DFT results

| compound | symmetry | method | result |
|---|---|---|---|
| orthorhombic GeS | Pnma | r2SCAN+rVV10 and r2SCAN | electron Fröhlich coupling constant 0.509; conduction-band polaron binding energy 19 meV; polaron mass for electrons 0.35 mₑ; dimensionless Fröhlich hole–phonon coupling constant 0.807; stabilisation energy of the hole polaron 30 meV; hole polaron effective mass 1.3 mₑ |
| KBr2Cl6 | C2/c, #15 | r2SCAN+rVV10 | avg. Bader charge (K) 0.87 e; avg. Bader charge (Br) 0.32 e; avg. Bader charge (Cl) -0.25 e |
| MgAu5Sb | P4/mmm, #123 | r2SCAN | abs. cross section per particle volume (small sphere in water, 400–700 nm) 20 μm²/μm³; abs. cross section per particle volume (small sphere in water, 700–1350 nm) 2.1 μm²/μm³ |
| Ba2EuSbO6 | Fm-3m | r2SCAN | Eu local moment 5.90 μ_B |